DFT results

[r²SCAN+U] Sc2GaTiO5 (Cm): unit cell volume = 1925 Å³, number of formula units Z = 16, volume per atom = 13.37 Å³
[r2SCAN] Cr3Ni3Rh2 (Immm): unit cell volume (16 atoms) = 196.8 Å³, volume per atom = 12.30 Å³
[r²SCAN+U] Mn16Si15O45(CO3) (P1): unit cell volume = 917.6 Å³, number of formula units Z = 1
[PET-OMat-S (machine-learned potential)] Zr3TaC2N2 (R-3m): unit cell volume (hexagonal axes) = 290.5 Å³, number of formula units Z = 3, volume per atom = 12.10 Å³